Calculated properties

[PET-OMat-S (machine-learned potential)] Ru2CoNi2Al3 in R3m, No. 160: unit cell volume (hexagonal axes) = 302.1 Å³, number of formula units Z = 3
[r2SCAN] beta-NaFeO2-type magnesium tin nitride: unit cell volume (Z = 4) = 222.7 Å³